InZn<sub>3</sub>Sr<sub>2</sub> (Fmmm) was studied in r²SCAN, where its Sr-4d N(E<sub>F</sub>) per eV per Sr atom equals 0.79, its Zn-3d N(E<sub>F</sub>) per eV per Zn atom equals 0.007, its In-5s N(E<sub>F</sub>) per eV per In atom equals 0.032 and its In-5p N(E<sub>F</sub>) per eV per In atom equals 0.99.

AuFeMn<sub>2</sub>N (P4/mmm) was studied in r²SCAN, where its Mn-3d N(E<sub>F</sub>) per eV per Mn atom equals 0.24, its Fe-3d N(E<sub>F</sub>) per eV per Fe atom equals 0.68, its Au-5d N(E<sub>F</sub>) per eV per Au atom equals 0.060 and its N-2p N(E<sub>F</sub>) per eV per N atom equals 0.12.

Within r²SCAN, Ga<sub>2</sub>Rh<sub>4</sub>CrSc (P4/mmm) is found to have a Sc-3d N(E<sub>F</sub>) per eV per Sc atom of 0.088, a Cr-3d N(E<sub>F</sub>) per eV per Cr atom of 1.28, a Rh-4d N(E<sub>F</sub>) per eV per Rh atom of 0.51, a Ga-4s N(E<sub>F</sub>) per eV per Ga atom of 0.005 and a Ga-4p N(E<sub>F</sub>) per eV per Ga atom of 0.10.

Sn3Bi (Immm) was studied in r²SCAN+rVV10, where its Sn-5s N(E<sub>F</sub>) per eV per Sn atom equals 0.085, its Sn-5p N(E<sub>F</sub>) per eV per Sn atom equals 0.37, its Bi-6s N(E<sub>F</sub>) per eV per Bi atom equals 0.043 and its Bi-6p N(E<sub>F</sub>) per eV per Bi atom equals 0.43.